First-principles data

* monoclinic CuGdSTe [P21/c]: r²SCAN net spin moment 0.00 Bohr magnetons per atom
* orthorhombic Al6CuFe2Pd3 [Immm]: r²SCAN net spin moment 0.00 Bohr magnetons per atom